With r2SCAN+U+rVV10, we obtain for Ti8O13 [R-3] a modulus of rigidity (G) of 66 GPa and a modulus of elasticity in tension of 175 GPa. With the study of a defect (r2SCAN, against HSE06's band edges), we obtain for Mn on B's site in B4C [Cm] a mid-gap defect formation energy in the most favourable chemical-potential limit of 2.19 eV. With r²SCAN, we obtain for the (1 0 0) facet of NbCoAs [#62] (terminated by Nb over Co) an on-site magnetic moment μ of the outermost Co atoms of 0.96 μ_B. With PET-MAD-S 1.6 (machine-learned potential), we obtain for SrCu2SnSb2 [#164] (remark: without LO-TO splitting) a highest-frequency Γ mode without LO–TO splitting of 192 cm⁻¹. With r²SCAN, we obtain for Zr2FeRh [#123] an electric field gradient V_zz at Rh of 4.08 ×10²¹ V/m² and an EFG asymmetry parameter η at the Rh site of 0.00. With r2SCAN+rVV10, we obtain for Na(CH4ON2)Cl·H2O [#5] a formation energy per atom of -0.93 eV atom⁻¹. Calculations on PbSiSe3 [C2/m] with r2SCAN+rVV10 yield a Pb 6s orbital occupancy per atom of 1.9, a VBM-referenced center of mass of the occupied Pb 6s partial DOS of -7.09 eV, a Pb 6p orbital occupancy per atom of 1.6, a Si 3p orbital occupancy per atom of 2.3, a Se 4p orbital occupancy per atom of 4.5 and a VBM-referenced center of mass of the occupied Se 4p partial DOS of -2.15 eV. Calculations on Ca4Pd3Pt [#123] with r²SCAN yield a Pd 4d orbital occupancy per atom of 9.7, a Pd 4d-band center vs. E_F (occupied states) of -2.63 eV, a Pt 5d orbital occupancy per atom of 9.5 and a Pt 5d-band center vs. E_F (occupied states) of -2.76 eV. With r²SCAN, we obtain for MoCrGaC [#186] a lightness in the CIE L*a*b* color space of 75, an a* coordinate in CIELAB color space of 2, a colour coordinate b* of 2 and a CIE 1976 a,b chroma of 3. With r2SCAN + SOC, we obtain for holes in WSeS [#164] (remark: The undoped crystal's own electrons and holes change the coefficient by 10 μV/K or more up to 10¹⁸ per cm³ at 600 K and up to 10¹⁹ at 900 K, and the second set's often at heavier doping and lower temperature too. Those values hang on the gap, and on giving electrons and holes the same relaxation time. r2SCAN usually makes a gap too narrow. HSE06 gives these bands a gap of 0.96 eV) a S at carrier concentration 1e+18 cm⁻³ and T = 900 K of 30 μV K⁻¹, a S at carrier concentration 1e+19 cm⁻³ and T = 900 K of 391 μV K⁻¹, a S at carrier concentration 1e+20 cm⁻³ and T = 900 K of 240 μV K⁻¹ and a S at carrier concentration 1e+21 cm⁻³ and T = 900 K of 91 μV K⁻¹. Calculations on LaPd6Au [#123] with r²SCAN yield a ρλ along the worst axis of 25.8 ×10⁻¹⁶ Ω m². Calculations on amorphous SiO2/largely crystalline HfO2 with an oxide layer of 75% In and 25% Mg with r²SCAN (remark: a learned potential made the glass) yield a threshold voltage shift ΔV_th of -0.276 V, a thickness gain of 2.149 Å and an energy relative to the crystalline oxide, normalised per cation of 0.302 eV. Calculations on the (110) surface of Ba2FeNi2N2 [Cmce] (ending in BaNi over N) with r²SCAN yield a perpendicular relaxation of the outermost barium atoms away from the slab's central plane of 0.25 Å and a perpendicular relaxation of the outermost nickel atoms away from the slab's central plane of -0.15 Å. With r2SCAN+D3(BJ), we obtain for C10H6As4O4 [Fmmm] (+1.2% biaxial strain in the (001) plane) an a-axis lattice constant of 6.564 Å, a unit-cell parameter b of 12.02 Å, a cell parameter along the c axis of 18.17 Å, a mass density of 2.270 g/cc, a mean nearest-neighbour distance of 1.272 Å and a minimum distance from H to its nearest neighbors of 0.974 Å. Calculations on CrNpSe4 [#10] with r2SCAN+rVV10 yield a net magnetisation M of the isolated layer of 5 μB per formula unit, a layer thickness between outermost atomic planes of 3.18 Å, a center-to-center distance between adjacent layers in the bulk of 6.13 Å and a shortest interatomic distance between layers of 3.68 Å. Calculations on HfMn3B2 [#191] with r²SCAN yield an average Bader volume of Hf of 13.6 Å^3, an average Bader volume of Mn of 11.1 Å^3 and an average Bader volume of B of 10.1 Å^3. With r²SCAN, we obtain for AcCdSi [#74] an electric field gradient V_zz at Ac of 3.14 ×10²¹ V/m², an EFG asymmetry parameter η at the Ac site of 0.52, an electric field gradient V_zz at Cd of 10.0 ×10²¹ V/m², an EFG asymmetry parameter η at the Cd site of 0.41, an electric field gradient V_zz at Si of -2.60 ×10²¹ V/m² and an EFG asymmetry parameter η at the Si site of 0.47. Calculations on KLiTiSe3 [#15] with r2SCAN+rVV10 yield a phonon cutoff frequency of 398 cm⁻¹, a highest zone-center longitudinal optical phonon frequency of 398 cm⁻¹, a mean phonon frequency of 162 cm⁻¹, a first-moment Debye temperature of 310 K, a largest phonon DOS gap of 6 cm⁻¹ and a zero-point energy correction of 30.1 meV per atom. With vdW-DF, we obtain for CsKZn2P2 [#164] a reciprocal of the direction-averaged inverse hole effective mass of 0.172 mₑ. With HSE06, we obtain for ZrSe2I2 [#12] a calculated E_g (1L) of 2.19 eV. With r2SCAN+rVV10, we obtain for NbI5Br [#8] a formation energy per atom of -0.42 eV atom⁻¹. Calculations on Mg4ZnO5 [#166] ((0001)-plane biaxial strain: +1.6%, cell clamped out of plane) with HSE06+BSE yield an electron–hole binding energy of the lowest direct excitonic state of 0.617 eV and a n_BSE(589 nm) of 1.881. Calculations on LuCoO2 [#166] with r2SCAN+U yield a m_h* (ab plane) of 0.69 mₑ and a m*_h,∥c of 20 mₑ. Calculations on the (0 1 0) facet of Au3SnP7 [#11] (terminated by Au over 2 P, from the bulk band edges) with HSE06 yield a surface electron affinity χ of 5.11 eV.